First-principles data

According to r2SCAN, interstitial calcium diffusion in aluminum nitride (AlN) (+2 charge state) (remark: this method missed its lab check) has a migration barrier in the (0 0 1) plane of 0.72 eV.
At the GFN1-xTB (tight binding) level, Ge<sub>2</sub>Si (I4<sub>1</sub>/amd, #141) (+2% biaxial strain parallel to (110), zero out-of-plane strain) shows a ΔE vs. the undeformed cell of 9.013 meV/atom and an average in-plane stress (tensile positive) of 2.891 GPa.
At the r2SCAN level, pyrite iridium ditelluride shows a stiffness matrix element C<sub>11</sub> of 223 GPa, a stiffness matrix element C<sub>12</sub> of 69.2 GPa and a stiffness matrix element C<sub>44</sub> of 52.4 GPa.
At the r²SCAN+rVV10 with HSE06 band edges level, a germanium-on-gallium antisite (GeGa) in Ba<sub>2</sub>GaGeN (P2<sub>1</sub>/m, #11) (remark: further charges may be stable) shows an E(0/+) - E<sub>VBM</sub> of 0.37 eV and an E<sub>CBM</sub> - E(0/+) of 0.01 eV.
According to PBEsol, Sc substituting for Zr in ZrGe2N4 (Cc) (1 in 4) has a net spin magnetization integrated over the cell of 1 μ_B and a largest local spin magnetic moment μ<sub>spin</sub> of 0.222 μ_B.
At the HSE06 level, LuScSe<sub>4</sub> (P4/nmm, #129) ((2,2) superlattice) shows a N(E) within ~0.4 eV of E<sub>F</sub> of 0.123 states/eV per atom.
According to r²SCAN+SOC, Zr4CoSi (P4/mcc) has an orbital moment per Co atom (M ∥ c) of 0.044 μ_B and a cobalt orbital moment m<sub>orb</sub> for S ∥ a of 0.037 μ_B.
According to r²SCAN+D3(BJ), ZrPtS4 (P-1) has an E<sub>f</sub> of -1.14 eV/atom.
At the r²SCAN+SOC level, electrons in C16H6O8Pb2 (C2/m) shows a thermoelectric power at 300 K and a carrier density of 1e+18 cm⁻³ of -554 μV/K, a thermoelectric power at 300 K and a carrier density of 1e+19 cm⁻³ of -356 μV/K, a thermoelectric power at 300 K and a carrier density of 1e+20 cm⁻³ of -163 μV/K and a thermoelectric power at 300 K and a carrier density of 1e+21 cm⁻³ of -51 μV/K.
According to r2SCAN, HfAuNi<sub>4</sub> (F-43m, #216) has a N(E) within ~0.2 eV of E<sub>F</sub> of 0.588 states/eV per atom.
According to r2SCAN, a random solid solution of Pd<sub>2</sub>Si<sub>0.238</sub>As<sub>0.762</sub> (P-62m, #189) has an E<sub>mix</sub> of -5.8 meV/atom, an Ω (regular solution model) of -0.097 eV per shared site, a crystal density of 10.01 g/cm³ and a deviation from Vegard's law, (V − V<sub>Vegard</sub>)/V<sub>Vegard</sub> of 0.2 %.
At the r2SCAN level, ScMgRh (I4mm, #107) shows an EFG asymmetry parameter η at the Rh site of 0.00.
At the r2SCAN level, Sr<sub>2</sub>IrIn<sub>3</sub> (P6<sub>3</sub>/mmc, #194) shows an avg. Im ε<sub>inter</sub> for λ from 800 to 2500 nm of 26.
According to r2SCAN, YScTi<sub>2</sub>Ge<sub>2</sub> (P4mm, #99) has an average on-site plus induced spin moment μ<sub>s</sub> per Sc of 0.75 μ_B and an average on-site plus induced spin moment μ<sub>s</sub> per Ti of 0.86 μ_B.
According to WC, Au<sub>2</sub>SnBi (0 0 1) (Pmmn, #59) (7.8 Å thick layer) has a workfunction of 4.24 eV.
At the r²SCAN+DMFT at 600 K with a fixed double counting level, RhPt3 (I4/mmm) (double counting: fixed, kelvin: 600) shows a minimum of the magnetic-ion character at the VBM and at the CBM (DMFT, 0 if gapless or if the gap is set by a wide band) of 0.00 %.
According to r²SCAN+rVV10 with HSE06 band edges, CaTe(100)/t-HfO<sub>2</sub>(001) has a valence band offset (CaTe relative to HfO<sub>2</sub>) of 3.97 eV and a conduction band offset (CaTe relative to HfO<sub>2</sub>) of -0.31 eV.
According to r²SCAN with HSE06 band edges, a hydrogen interstitial defect (H<sub>i</sub>) in LiGaW<sub>2</sub>O<sub>8</sub> (P2/c, #13) (remark: further charges may be stable) has an E(0/+) - E<sub>VBM</sub> of 3.76 eV and an E<sub>CBM</sub> - E(0/+) of 0.92 eV.
At the PBEsol+D3 level, Li<sub>2</sub>Be<sub>2</sub>PSb (P4mm, #99) shows a hole effective mass (harmonic mean over directions) of 0.273 m_0.
According to r²SCAN+rVV10, C<sub>18</sub>H<sub>30</sub>Br<sub>2</sub>N<sub>6</sub>O<sub>8</sub> (P-1, #2) has a theoretical minimum direct band gap of 2.10 eV.
According to r²SCAN+SOC, NaCl·H<sub>2</sub>O (Pmma, #51) has a VB spin splitting of 0.00 meV, a spin-splitting coefficient α<sub>VB</sub> of 0.00 eV Å, a spin-orbit-induced spin splitting in the conduction band of 0.00 meV and a conduction-band spin-splitting coefficient α of 0.00 eV Å.
At the r2SCAN level, MgCdTeS (I4/mmm, #139) shows a theoretical bandgap energy of 0.44 eV.
At the HSE06 level, mercuric fluoride (HgF<sub>2</sub>) (Pnma, #62) (uniaxial [100] strain of +1%) shows a wavenumber of the lowest-lying optical phonon at the Brillouin zone centre (negative if imaginary) of 32.94 cm-1.
According to r²SCAN+rVV10, Li<sub>2</sub>Nb<sub>4</sub>O<sub>11</sub> (C2/m, #12) has an E_above_hull of 111 meV/atom, an atomization energy per atom of 6.40 eV/atom and a crystal density of 4.19 g/cm³.
According to r2SCAN, In<sub>4</sub>Ga<sub>2</sub>P<sub>3</sub>As<sub>3</sub> (P3m1, #156) (P = 1 GPa) has a wavenumber of the lowest-lying optical phonon at the Brillouin zone centre (negative if imaginary) of 32.22 cm-1.
According to PBEsol, Rb2AuAgTe2 (C2/m) (on the lattice of Rb2AuAgSe2) has an average electronic part of the relative permittivity of 6.074 and a long-wavelength index of refraction (isotropic average) of 2.465.
According to r2SCAN, La9In4C (I4/m) has an electron count per formula unit in the interstitial region of 0.02.
According to r2SCAN, Zr<sub>4</sub>AlC<sub>2</sub> (Cmcm, #63) has a Fermi-surface rms of the electron group velocity of 0.41 ×10⁶ m/s, a ħω_ln of 26 meV, a λ-weighted rms phonon frequency √⟨ω²⟩ of 35 meV, an electron-phonon coupling constant λ times mean square phonon energy of 440 meV², a phonon energy at 50% of the integrated e-ph coupling strength λ of 23 meV and a maximum phonon energy of 69 meV.
According to r2SCAN, yttrium sulfide (Y<sub>2</sub>S<sub>3</sub>) (P2<sub>1</sub>/m, #11) has a n(Y 4d) per atom summed over filled states of 1.7, a n(S 3p) per atom summed over filled states of 4.8 and a barycentre of the filled part of the S 3p band referenced to the valence band edge E<sub>v</sub> of -2.17 eV.
According to r²SCAN+rVV10, the Ti<sub>3</sub>AlN(100)/t-HfO<sub>2</sub>(001) interface has a shortest interatomic distance across the interface of 1.99 Å and an interface dipole of -0.303 eV.
According to r2SCAN, a (01-11) slab of potassium hexafluoroiridate(IV) (K<sub>2</sub>IrF<sub>6</sub>) (P-3m1, #164) (2 F termination above F) has a magnetic moment within the atomic spheres of the uppermost Ir atoms of 0.50 μ_B.
At the r²SCAN+rVV10 level, BaAg<sub>2</sub>SnSb<sub>2</sub> (P-3m1, #164) shows an average Bader volume per Ba atom of 28.1 Å^3, an average Bader volume per Ag atom of 22.7 Å^3, an average Bader volume per Sn atom of 24.3 Å^3 and an average Bader volume per Sb atom of 33.7 Å^3.